{"compound": "LiTcF6 (lithium technetium fluoride)", "space_group": "Fm-3m", "method": "DFT (r2SCAN)", "volume of the conventional unit cell [Å³]": 459.6, "number of formula units Z": 4}
{"compound": "Sr5O4Se", "space_group": "C2/m", "method": "DFT (r2SCAN)", "volume of the conventional unit cell [Å³]": 408.3, "number of atoms in the cell": 20}